Task: estimate the r2SCAN meta-GGA result for Mn<sub>2</sub>CaB<sub>6</sub> (Immm).
Answer: conventional cell volume 165.8 Å³ and number of formula units Z 2

Task: estimate the PBE+U result for Eu<sub>4</sub>Mg<sub>4</sub>Ba<sub>5</sub> (I4/m).
Answer: cell volume V (Z = 2) 1212 Å³

Task: estimate the MACE-MPA-0 (machine-learned potential) result for NiPd<sub>2</sub>Sc<sub>3</sub> (P4/mmm).
Answer: conventional cell volume (Z = 1) 104.5 Å³ and volume per atom 17.41 Å³

Q: What does r2SCAN meta-GGA give for Sr<sub>7</sub>Ba<sub>2</sub> (P-3m1)?
A: The conventional cell volume is 517.9 Å³ and the number of formula units Z is 1.

Q: What does HISS give for PbCdTe<sub>2</sub> (R3m)?
A: The unit cell volume (hexagonal axes, 24 atoms) is 965.4 Å³.

Q: What does PBE0 give for orthorhombic YFeO3 (Pnma)?
A: The unit-cell volume is 224.0 Å³, the number of atoms in the cell is 20 and the volume per atom is 11.20 Å³.

Task: estimate the DFT (PBEsol) result for Al<sub>4</sub>Zn<sub>4</sub>CaSrN<sub>8</sub> (P1).
Answer: unit-cell volume 211.6 Å³, number of formula units Z 1 and volume per atom 11.75 Å³

Q: What does r2SCAN+rVV10 give for Bi<sub>2</sub>SnFr<sub>2</sub> (Ibam)?
A: The unit cell volume is 1008 Å³, the number of formula units Z is 4 and the volume per atom is 50.39 Å³.

Task: estimate the DFT (PBE) result for MgFeCo<sub>2</sub> (Fm-3m).
Answer: cell volume (16 atoms) 196.2 Å³ and volume per atom 12.26 Å³

Q: What does DFT (PBEsol) give for ZrTiSb (I4/mmm)?
A: The volume of the unit cell is 243.7 Å³ and the number of atoms in the cell is 12.

Task: estimate the SevenNet-l3i5 (machine-learned potential) result for InMnF<sub>6</sub> (R-3m).
Answer: unit cell volume (hexagonal axes) 290.9 Å³ and number of formula units Z 3

Task: estimate the r2SCAN+rVV10 result for Ru<sub>4</sub>O<sub>5</sub> (Cmcm).
Answer: volume of the unit cell 373.1 Å³, number of formula units Z 4 and volume per atom 10.37 Å³

Task: estimate the rVV10 result for cubic Laves phase Ir<sub>2</sub>Lu.
Answer: volume of the conventional unit cell (Z = 8) 435.8 Å³

Q: What does rVV10 give for Pd<sub>3</sub>Fe (P4/mmm)?
A: The unit-cell volume (4 atoms) is 60.20 Å³ and the volume per atom is 15.05 Å³.

Q: What does r2SCAN+rVV10 give for MgBe3Te4 (I-42m)?
A: The cell volume V (16 atoms) is 400.5 Å³ and the volume per atom is 25.03 Å³.

Task: estimate the MACE-MPA-0 (machine-learned potential) result for InCu<sub>2</sub>Ag (F-43m).
Answer: unit-cell volume 256.2 Å³ and number of formula units Z 4

Task: estimate the MACE-MPA-0+D3(BJ) (machine-learned potential) result for C<sub>2</sub>H<sub>7</sub>ClN<sub>4</sub>O<sub>4</sub>S (P-1).
Answer: conventional cell volume 433.9 Å³ and number of formula units Z 2

Task: estimate the r2SCAN+rVV10 result for NbAsS<sub>5</sub> (P-1).
Answer: conventional cell volume (56 atoms) 1267 Å³

Q: What does r2SCAN+rVV10 give for NH<sub>4</sub>TlCl<sub>4</sub> (I4<sub>1</sub>/a)?
A: The conventional cell volume (40 atoms) is 739.6 Å³.

Q: What does DFT (PBEsol) give for body-centered tetragonal indium metal?
A: The volume of the conventional unit cell (2 atoms) is 51.14 Å³.

Q: What does WC give for Ga<sub>5</sub>RhSc (P4/mmm)?
A: The unit-cell volume is 116.9 Å³ and the number of formula units Z is 1.

Task: estimate the r2SCAN meta-GGA result for Ni<sub>9</sub>U<sub>2</sub>Nd (R-3m).
Answer: cell volume (hexagonal axes, Z = 3) 504.0 Å³

Task: estimate the DFT-LDA result for Zn<sub>6</sub>WTi (P4/mmm).
Answer: cell volume V (8 atoms) 108.5 Å³

Task: estimate the DFT (PBEsol) result for Al<sub>3</sub>GaN<sub>4</sub> (Cm).
Answer: volume of the unit cell 171.0 Å³ and number of atoms in the cell 16

Task: estimate the DFT (PBE) result for BaAu4 (Cmcm).
Answer: unit cell volume 500.2 Å³, number of atoms in the cell 20 and volume per atom 25.01 Å³

Task: estimate the r2SCAN meta-GGA result for MgPb<sub>5</sub>TeSe<sub>3</sub>S<sub>2</sub> (I4mm).
Answer: cell volume V (48 atoms) 1363 Å³

Task: estimate the vdW-DF-cx result for CsSi<sub>3</sub>BP<sub>4</sub> (P1).
Answer: unit cell volume 414.0 Å³ and number of atoms in the cell 18

Q: What does r2SCAN meta-GGA give for CdBeGe<sub>2</sub>P<sub>4</sub> (I-4)?
A: The conventional cell volume (Z = 2) is 318.1 Å³.

Q: What does HSEsol give for Zn<sub>7</sub>HgSr<sub>16</sub>P<sub>16</sub> (P1)?
A: The unit cell volume is 990.4 Å³ and the number of atoms in the cell is 40.

Task: estimate the MACE-MPA-0 (machine-learned potential) result for NbTaHfSi<sub>6</sub> (P2).
Answer: unit cell volume 135.6 Å³ and number of atoms in the cell 9

Task: estimate the DFT (PBEsol) result for Sc<sub>4</sub>SbS<sub>3</sub> (Pmm2).
Answer: cell volume 154.7 Å³ and number of formula units Z 1

Q: What does HSE06 hybrid DFT give for ZnCu<sub>2</sub>BSe<sub>3</sub>Cl (Pmn2<sub>1</sub>)?
A: The cell volume V (16 atoms) is 325.6 Å³ and the volume per atom is 20.35 Å³.